Crystal & Space group & Theory & Result \\
\hline
tetragonal Zr$_{2}$PdPt$_{9}$ & P4/mmm & r2SCAN meta-GGA & free-carrier plasma frequency 4.06 eV; r.m.s. Fermi speed 3.50 ×10⁵ m/s; ρ$_{0}$ × λ 12.2 ×10⁻¹⁶ Ω m²; minimum plasma frequency 2.96 eV; largest principal value of ω$_{p}$ 4.51 eV; product of bulk resistivity and mean free path (ρ$_{0λ}$) along the optimal axis 10.1 ×10⁻¹⁶ Ω m² \\
Ca2AgAu4Si3 & P-4m2 & r2SCAN meta-GGA & free-carrier plasma frequency 5.10 eV; r.m.s. Fermi speed 7.58 ×10⁵ m/s; ρ$_{0}$ × λ 15.1 ×10⁻¹⁶ Ω m²; minimum plasma frequency 4.74 eV; largest principal value of ω$_{p}$ 5.27 eV; product of bulk resistivity and mean free path (ρ$_{0λ}$) along the optimal axis 13.8 ×10⁻¹⁶ Ω m² \\
tetragonal Sr$_{2}$Ag$_{3}$Ga$_{4}$Al & P-4m2 & r2SCAN meta-GGA & free-carrier plasma frequency 5.25 eV; r.m.s. Fermi speed 7.47 ×10⁵ m/s; ρ$_{0}$ × λ 13.8 ×10⁻¹⁶ Ω m²; minimum plasma frequency 3.95 eV; largest principal value of ω$_{p}$ 5.79 eV; product of bulk resistivity and mean free path (ρ$_{0λ}$) along the optimal axis 11.1 ×10⁻¹⁶ Ω m² \\
Yb3Pd2Ga9 & Immm & r2SCAN meta-GGA & free-carrier plasma frequency 2.86 eV; r.m.s. Fermi speed 3.28 ×10⁵ m/s; ρ$_{0}$ × λ 21.4 ×10⁻¹⁶ Ω m²; minimum plasma frequency 2.62 eV; largest principal value of ω$_{p}$ 3.24 eV; product of bulk resistivity and mean free path (ρ$_{0λ}$) along the optimal axis 17.1 ×10⁻¹⁶ Ω m² \\
C20H20F6O4PS8 & P-1 & r2SCAN+rVV10 & free-carrier plasma frequency 0.79 eV; r.m.s. Fermi speed 2.07 ×10⁵ m/s; ρ$_{0}$ × λ 168 ×10⁻¹⁶ Ω m²; minimum plasma frequency 0.01 eV; largest principal value of ω$_{p}$ 1.26 eV; product of bulk resistivity and mean free path (ρ$_{0λ}$) along the optimal axis 65.0 ×10⁻¹⁶ Ω m² \\
orthorhombic Y$_{7}$Ga$_{3}$N$_{2}$ & Cmmm & r2SCAN meta-GGA & free-carrier plasma frequency 1.98 eV; r.m.s. Fermi speed 3.13 ×10⁵ m/s; ρ$_{0}$ × λ 40.0 ×10⁻¹⁶ Ω m²; minimum plasma frequency 1.85 eV; largest principal value of ω$_{p}$ 2.23 eV; product of bulk resistivity and mean free path (ρ$_{0λ}$) along the optimal axis 32.7 ×10⁻¹⁶ Ω m² \\
tetragonal Cu$_{2}$Ag & I4/mmm & r2SCAN meta-GGA & free-carrier plasma frequency 8.41 eV; r.m.s. Fermi speed 11.2 ×10⁵ m/s; ρ$_{0}$ × λ 8.01 ×10⁻¹⁶ Ω m²; minimum plasma frequency 8.24 eV; largest principal value of ω$_{p}$ 8.49 eV; product of bulk resistivity and mean free path (ρ$_{0λ}$) along the optimal axis 7.59 ×10⁻¹⁶ Ω m² \\
Ti6CoSe2 & P-62m & r2SCAN meta-GGA & free-carrier plasma frequency 2.90 eV; r.m.s. Fermi speed 2.88 ×10⁵ m/s; ρ$_{0}$ × λ 17.3 ×10⁻¹⁶ Ω m²; minimum plasma frequency 1.55 eV; largest principal value of ω$_{p}$ 4.52 eV; product of bulk resistivity and mean free path (ρ$_{0λ}$) along the optimal axis 7.19 ×10⁻¹⁶ Ω m² \\
Ba2ZnSnN & P21/m & r2SCAN+rVV10 & free-carrier plasma frequency 2.45 eV; r.m.s. Fermi speed 4.56 ×10⁵ m/s; ρ$_{0}$ × λ 46.7 ×10⁻¹⁶ Ω m²; minimum plasma frequency 0.52 eV; largest principal value of ω$_{p}$ 4.15 eV; product of bulk resistivity and mean free path (ρ$_{0λ}$) along the optimal axis 17.5 ×10⁻¹⁶ Ω m² \\
orthorhombic CaY$_{2}$ & Cmcm & r2SCAN meta-GGA & free-carrier plasma frequency 2.05 eV; r.m.s. Fermi speed 2.86 ×10⁵ m/s; ρ$_{0}$ × λ 36.1 ×10⁻¹⁶ Ω m²; minimum plasma frequency 1.33 eV; largest principal value of ω$_{p}$ 2.84 eV; product of bulk resistivity and mean free path (ρ$_{0λ}$) along the optimal axis 20.2 ×10⁻¹⁶ Ω m² \\
hexagonal CaRu$_{2}$Ga$_{3}$ & P6/mmm & r2SCAN meta-GGA & free-carrier plasma frequency 3.72 eV; r.m.s. Fermi speed 4.50 ×10⁵ m/s; ρ$_{0}$ × λ 18.9 ×10⁻¹⁶ Ω m²; minimum plasma frequency 2.58 eV; largest principal value of ω$_{p}$ 5.32 eV; product of bulk resistivity and mean free path (ρ$_{0λ}$) along the optimal axis 9.43 ×10⁻¹⁶ Ω m² \\
tetragonal Mn$_{2}$Fe$_{3}$ & P4/mmm & r2SCAN meta-GGA & free-carrier plasma frequency 2.61 eV; r.m.s. Fermi speed 2.48 ×10⁵ m/s; ρ$_{0}$ × λ 23.2 ×10⁻¹⁶ Ω m²; minimum plasma frequency 2.40 eV; largest principal value of ω$_{p}$ 2.71 eV; product of bulk resistivity and mean free path (ρ$_{0λ}$) along the optimal axis 20.9 ×10⁻¹⁶ Ω m² \\
orthorhombic YMg$_{5}$In$_{6}$ & Immm & r2SCAN meta-GGA & free-carrier plasma frequency 6.00 eV; r.m.s. Fermi speed 9.15 ×10⁵ m/s; ρ$_{0}$ × λ 13.1 ×10⁻¹⁶ Ω m²; minimum plasma frequency 5.70 eV; largest principal value of ω$_{p}$ 6.22 eV; product of bulk resistivity and mean free path (ρ$_{0λ}$) along the optimal axis 12.5 ×10⁻¹⁶ Ω m² \\
Zr2CoPt & Amm2 & r2SCAN meta-GGA & free-carrier plasma frequency 2.61 eV; r.m.s. Fermi speed 2.70 ×10⁵ m/s; ρ$_{0}$ × λ 21.9 ×10⁻¹⁶ Ω m²; minimum plasma frequency 2.38 eV; largest principal value of ω$_{p}$ 2.75 eV; product of bulk resistivity and mean free path (ρ$_{0λ}$) along the optimal axis 18.6 ×10⁻¹⁶ Ω m² \\
monoclinic PtCuAu$_{3}$ & C2/c & r2SCAN meta-GGA & free-carrier plasma frequency 6.48 eV; r.m.s. Fermi speed 9.18 ×10⁵ m/s; ρ$_{0}$ × λ 11.0 ×10⁻¹⁶ Ω m²; minimum plasma frequency 6.27 eV; largest principal value of ω$_{p}$ 6.88 eV; product of bulk resistivity and mean free path (ρ$_{0λ}$) along the optimal axis 9.69 ×10⁻¹⁶ Ω m² \\
PbAcCu2F8 & I-4 & r2SCAN+U & free-carrier plasma frequency 0.27 eV; r.m.s. Fermi speed 0.19 ×10⁵ m/s; ρ$_{0}$ × λ 135 ×10⁻¹⁶ Ω m²; minimum plasma frequency 0.26 eV; largest principal value of ω$_{p}$ 0.28 eV; product of bulk resistivity and mean free path (ρ$_{0λ}$) along the optimal axis 130 ×10⁻¹⁶ Ω m² \\
cubic Pt$_{4}$Sn$_{12}$Bi & Im-3 & r2SCAN meta-GGA & free-carrier plasma frequency 4.18 eV; r.m.s. Fermi speed 5.61 ×10⁵ m/s; ρ$_{0}$ × λ 17.1 ×10⁻¹⁶ Ω m² \\
tetragonal Ti$_{2}$WZn & P4/mmm & r2SCAN meta-GGA & free-carrier plasma frequency 4.48 eV; r.m.s. Fermi speed 3.49 ×10⁵ m/s; ρ$_{0}$ × λ 9.07 ×10⁻¹⁶ Ω m²; minimum plasma frequency 3.81 eV; largest principal value of ω$_{p}$ 5.59 eV; product of bulk resistivity and mean free path (ρ$_{0λ}$) along the optimal axis 5.92 ×10⁻¹⁶ Ω m² \\
orthorhombic Hf$_{2}$TiN$_{3}$ & Immm & r2SCAN meta-GGA & free-carrier plasma frequency 5.02 eV; r.m.s. Fermi speed 6.16 ×10⁵ m/s; ρ$_{0}$ × λ 13.5 ×10⁻¹⁶ Ω m²; minimum plasma frequency 4.20 eV; largest principal value of ω$_{p}$ 5.40 eV; product of bulk resistivity and mean free path (ρ$_{0λ}$) along the optimal axis 11.2 ×10⁻¹⁶ Ω m² \\
Y6Rh2Te3S & C2/m & r2SCAN+rVV10 & free-carrier plasma frequency 2.36 eV; r.m.s. Fermi speed 3.25 ×10⁵ m/s; ρ$_{0}$ × λ 30.3 ×10⁻¹⁶ Ω m²; minimum plasma frequency 2.15 eV; largest principal value of ω$_{p}$ 2.70 eV; product of bulk resistivity and mean free path (ρ$_{0λ}$) along the optimal axis 24.9 ×10⁻¹⁶ Ω m² \\
tetragonal Pt₂FeZr & #139 & r2SCAN meta-GGA & free-carrier plasma frequency 4.95 eV; r.m.s. Fermi speed 5.71 ×10⁵ m/s; ρ$_{0}$ × λ 12.4 ×10⁻¹⁶ Ω m²; minimum plasma frequency 4.55 eV; largest principal value of ω$_{p}$ 5.67 eV; product of bulk resistivity and mean free path (ρ$_{0λ}$) along the optimal axis 10.4 ×10⁻¹⁶ Ω m² \\
monoclinic PuZrN$_{2}$Te & P2$_{1}$/m & r2SCAN meta-GGA & free-carrier plasma frequency 0.44 eV; r.m.s. Fermi speed 1.37 ×10⁵ m/s; ρ$_{0}$ × λ 393 ×10⁻¹⁶ Ω m²; minimum plasma frequency 0.18 eV; largest principal value of ω$_{p}$ 0.60 eV; product of bulk resistivity and mean free path (ρ$_{0λ}$) along the optimal axis 218 ×10⁻¹⁶ Ω m² \\
hexagonal Zr$_{4}$BiSbAs$_{2}$ & P-6m2 & r2SCAN meta-GGA & free-carrier plasma frequency 2.34 eV; r.m.s. Fermi speed 4.10 ×10⁵ m/s; ρ$_{0}$ × λ 40.7 ×10⁻¹⁶ Ω m²; minimum plasma frequency 1.98 eV; largest principal value of ω$_{p}$ 2.50 eV; product of bulk resistivity and mean free path (ρ$_{0λ}$) along the optimal axis 35.6 ×10⁻¹⁶ Ω m² \\
tetragonal ZnZr$_{8}$N$_{4}$ & I4/m & r2SCAN meta-GGA & free-carrier plasma frequency 2.37 eV; r.m.s. Fermi speed 2.39 ×10⁵ m/s; ρ$_{0}$ × λ 23.6 ×10⁻¹⁶ Ω m²; minimum plasma frequency 1.69 eV; largest principal value of ω$_{p}$ 3.35 eV; product of bulk resistivity and mean free path (ρ$_{0λ}$) along the optimal axis 12.9 ×10⁻¹⁶ Ω m² \\
orthorhombic Pd$_{8}$Ga$_{2}$Sn & Immm & r2SCAN meta-GGA & free-carrier plasma frequency 5.27 eV; r.m.s. Fermi speed 7.28 ×10⁵ m/s; ρ$_{0}$ × λ 13.5 ×10⁻¹⁶ Ω m²; minimum plasma frequency 5.00 eV; largest principal value of ω$_{p}$ 5.70 eV; product of bulk resistivity and mean free path (ρ$_{0λ}$) along the optimal axis 11.4 ×10⁻¹⁶ Ω m² \\
SrRuAgP & P4/nmm & r2SCAN meta-GGA & free-carrier plasma frequency 3.69 eV; r.m.s. Fermi speed 4.76 ×10⁵ m/s; ρ$_{0}$ × λ 20.1 ×10⁻¹⁶ Ω m²; minimum plasma frequency 2.38 eV; largest principal value of ω$_{p}$ 4.20 eV; product of bulk resistivity and mean free path (ρ$_{0λ}$) along the optimal axis 17.1 ×10⁻¹⁶ Ω m² \\
orthorhombic Ba$_{3}$Cu$_{9}$Zn$_{2}$ & Immm & r2SCAN meta-GGA & free-carrier plasma frequency 3.52 eV; r.m.s. Fermi speed 5.06 ×10⁵ m/s; ρ$_{0}$ × λ 21.6 ×10⁻¹⁶ Ω m²; minimum plasma frequency 2.30 eV; largest principal value of ω$_{p}$ 4.44 eV; product of bulk resistivity and mean free path (ρ$_{0λ}$) along the optimal axis 14.4 ×10⁻¹⁶ Ω m² \\
rhombohedral LaEuTe$_{2}$ & R-3m & r2SCAN+rVV10 & free-carrier plasma frequency 3.44 eV; r.m.s. Fermi speed 5.64 ×10⁵ m/s; ρ$_{0}$ × λ 24.2 ×10⁻¹⁶ Ω m²; minimum plasma frequency 3.15 eV; largest principal value of ω$_{p}$ 3.58 eV; product of bulk resistivity and mean free path (ρ$_{0λ}$) along the optimal axis 22.8 ×10⁻¹⁶ Ω m² \\
Ta6Ni16Ge7 & Fm-3m & r2SCAN meta-GGA & free-carrier plasma frequency 1.82 eV; r.m.s. Fermi speed 1.65 ×10⁵ m/s; ρ$_{0}$ × λ 28.8 ×10⁻¹⁶ Ω m² \\
rhombohedral Na$_{6}$IF$_{12}$ & R-3 & r2SCAN meta-GGA & free-carrier plasma frequency 0.19 eV; r.m.s. Fermi speed 0.45 ×10⁵ m/s; ρ$_{0}$ × λ 792 ×10⁻¹⁶ Ω m²; minimum plasma frequency 0.18 eV; largest principal value of ω$_{p}$ 0.23 eV; product of bulk resistivity and mean free path (ρ$_{0λ}$) along the optimal axis 608 ×10⁻¹⁶ Ω m² \\
ScMg2HfPd4 & R-3m & r2SCAN meta-GGA & free-carrier plasma frequency 5.99 eV; r.m.s. Fermi speed 6.40 ×10⁵ m/s; ρ$_{0}$ × λ 9.20 ×10⁻¹⁶ Ω m²; minimum plasma frequency 5.97 eV; largest principal value of ω$_{p}$ 6.03 eV; product of bulk resistivity and mean free path (ρ$_{0λ}$) along the optimal axis 9.08 ×10⁻¹⁶ Ω m² \\
orthorhombic LaTe$_{3}$ & Cmcm & r2SCAN+rVV10 & free-carrier plasma frequency 5.77 eV; r.m.s. Fermi speed 14.5 ×10⁵ m/s; ρ$_{0}$ × λ 21.6 ×10⁻¹⁶ Ω m²; minimum plasma frequency 0.57 eV; largest principal value of ω$_{p}$ 7.12 eV; product of bulk resistivity and mean free path (ρ$_{0λ}$) along the optimal axis 14.2 ×10⁻¹⁶ Ω m² \\